{"formula": "cubic dicesium cerium hexachloride", "sg": "Fm-3m, cubic", "case": "(111) face, 6.1 Å thick", "xc": "HSE06", "surface energy [J/m2]": 0.04}
{"formula": "triclinic C14H8N2O9Ru3", "sg": "P-1, triclinic", "xc": "r²SCAN+rVV10", "mean Bader charge (N) [e]": -1.28, "mean Bader charge (H) [e]": 0.03, "mean Bader charge (Ru) [e]": 0.74, "mean Bader charge (C) [e]": 0.78, "mean Bader charge (O) [e]": -1.19}
{"formula": "tetragonal Pb4CdS5", "sg": "I4/mmm, tetragonal", "xc": "MACE-MPA-0 (machine-learned potential)", "shear modulus (Hill average) [GPa]": 20.40, "Young's modulus (Hill average) [GPa]": 52.31, "elastic constant C11 [GPa]": 71.49, "elastic constant C12 [GPa]": 39.39, "elastic constant C13 [GPa]": 12.69, "elastic constant C33 [GPa]": 88.16}
{"formula": "CaTa2F11", "sg": "Ibam", "xc": "r2SCAN", "states at the Fermi level per eV per atom of its element (Ca 3d)": 0.004, "states at the Fermi level per eV per atom of its element (Ta 5d)": 0.33, "states at the Fermi level per eV per atom of its element (F 2p)": 0.015}
{"formula": "trigonal lithium indium ditelluride", "sg": "P-3m1, trigonal", "xc": "MACE-MPA-0 (machine-learned potential)", "bulk modulus [GPa]": 31}
{"formula": "tetragonal RhSbO4", "sg": "I4_1md, tetragonal", "case": "conduction-band electrons", "xc": "r²SCAN + SOC", "remark": "The undoped crystal's own electrons and holes change the coefficient by 10 μV/K or more up to 10¹⁹ per cm³ at 900 K, and the second set's often at heavier doping and lower temperature too. Those values hang on the gap, and on giving electrons and holes the same relaxation time. r2SCAN usually makes a gap too narrow. HSE06 gives these bands a gap of 1.98 eV", "Seebeck coefficient at 600 K (doping 1e+18 per cm³) [μV/K]": -487, "Seebeck coefficient at 600 K (doping 1e+19 per cm³) [μV/K]": -296, "Seebeck coefficient at 600 K (doping 1e+20 per cm³) [μV/K]": -127, "Seebeck coefficient at 600 K (doping 1e+21 per cm³) [μV/K]": -88}
{"formula": "monoclinic Cu2HgSiSeS3", "sg": "Cm, monoclinic", "xc": "r2SCAN", "percent change of axes for 1 percent of volume (a)": 0.28, "percent change of axes for 1 percent of volume (b)": 0.33, "percent change of axes for 1 percent of volume (c)": 0.34}
{"formula": "3R-TaS2", "sg": "R3m", "xc": "vdW-DF3-opt2", "formation energy [eV/atom]": -1.14, "experiment": "TaS2 (hexagonal): formation enthalpy -354 kJ/mol (298 K)"}
{"formula": "tetragonal TiTaRh2", "sg": "P4/mmm, tetragonal", "xc": "r2SCAN", "formation energy [eV/atom]": -0.61}
{"formula": "cubic Zr3Cd2O", "sg": "P4_132, cubic", "case": "(110) face", "xc": "r²SCAN+rVV10", "surface energy [J/m2]": 1.74}
{"formula": "orthorhombic CaV2O5", "sg": "Cmcm, orthorhombic", "xc": "HSE06", "electronic permittivity": 3.30, "refractive index": 1.82, "birefringence": 0.061, "reflectance below the gap": 0.084, "electronic polarisability [Å³ per formula unit]": 11.9}
{"formula": "HgPdP2O7", "sg": "C2/c", "xc": "r2SCAN", "electron effective mass [m_e]": 1.80}
{"formula": "tetragonal YNi2Al2", "sg": "P4/nmm, tetragonal", "xc": "r2SCAN", "nearest neighbours (Ni–Al) [Å]": 2.36, "nearest neighbours (Y–Ni) [Å]": 3.11}
{"formula": "BaGa2Po4", "sg": "I422", "xc": "r²SCAN+rVV10", "mean Bader basin volume (Ba) [Å³]": 29.9, "mean Bader basin volume (Ga) [Å³]": 19.0, "mean Bader basin volume (Po) [Å³]": 46.9}
{"formula": "K3Cu3P2", "sg": "R-3m", "xc": "r2SCAN", "highest mode slope [cm-1/GPa]": 8.2, "highest mode Gruneisen parameter": 0.65, "least Gruneisen parameter of modes from 50 cm-1": 0.37, "bulk modulus [GPa]": 29}
{"formula": "Mg3Ir3Cu2B", "sg": "P-62m", "xc": "r2SCAN", "field gradient Vzz (Mg) [×10²¹ V/m²]": -0.23, "quadrupole coupling size (Mg) [MHz]": 1.11, "highest NQR line (Mg) [MHz]": 0.325, "field gradient Vzz (Cu) [×10²¹ V/m²]": 4.50, "field gradient's asymmetry (Cu)": 0.00}
{"formula": "o-hafnium(IV) oxide", "sg": "Pca2_1, orthorhombic", "case": "nearest-neighbor La_Hf–Ta_Hf pair", "xc": "PBE0", "remark": "some electrons of La_Hf–Ta_Hf(-5) may be the host's own; La_Hf–Ta_Hf(-5) may not be converged; some electrons of Ta_Hf(-4) may be the host's own", "binding energy (positive if they attract) (La_Hf(-1) + Ta_Hf(-4) → La_Hf–Ta_Hf(-5)) [eV]": -0.19}
{"formula": "Li2SrSnSe4", "sg": "I-42m", "xc": "r²SCAN+D3(BJ)-ATM", "remark": "doubtful: it includes the strain energy of another functional's geometry", "formation energy [eV/atom]": -1.34}
{"formula": "rhombohedral gadolinium sesquioxide", "sg": "R-3c, rhombohedral", "xc": "r2SCAN", "electrons per atom (filled shells, Gd 5d)": 1.2, "band centre from the valence band top (filled shells, Gd 5d) [eV]": -1.99, "electrons per atom (filled shells, Gd 4f)": 7.1, "band centre from the valence band top (filled shells, Gd 4f) [eV]": -1.93, "electrons per atom (filled shells, O 2p)": 4.9, "band centre from the valence band top (filled shells, O 2p) [eV]": -1.43}
{"formula": "tetragonal HgZnSn2Sb4", "sg": "I-4, tetragonal", "case": "applied [110]–[001] shear of +4.5%", "xc": "PET-OMat-S (machine-learned potential)", "energy relative to the unstrained cell [meV/atom]": 5.163, "shear stress [GPa]": 1.094}
{"formula": "melt-quenched amorphous HfYMgOxNy (Hf:Y:Mg = 62:20:18, O:N = 70:30)", "xc": "r²SCAN+rVV10", "remark": "a learned potential made the glass", "harmonic heat capacity (100 K) [J/(g K)]": 0.129, "harmonic heat capacity (150 K) [J/(g K)]": 0.192, "harmonic heat capacity (200 K) [J/(g K)]": 0.242, "harmonic heat capacity (250 K) [J/(g K)]": 0.279, "harmonic heat capacity (300 K) [J/(g K)]": 0.306, "harmonic heat capacity (400 K) [J/(g K)]": 0.339}
{"formula": "orthorhombic KTl2CaCl5", "sg": "Cmc2_1, orthorhombic", "xc": "r²SCAN+rVV10", "mean Bader charge (K) [e]": 0.85, "mean Bader charge (Tl) [e]": 0.74, "mean Bader charge (Ca) [e]": 1.60, "mean Bader charge (Cl) [e]": -0.79}
{"formula": "tetragonal Tl2CrBr4", "sg": "I4/mmm, tetragonal", "xc": "r²SCAN+U+rVV10", "spin polarisation of current [%]": 100}
{"formula": "orthorhombic Cs2SnTe4", "sg": "Pnma, orthorhombic", "xc": "r²SCAN+rVV10 shifted to the HSE06 gap", "refractive index at 589 nm (along a)": 4.35, "refractive index at 589 nm (along b)": 3.25, "refractive index at 589 nm (along c)": 3.66}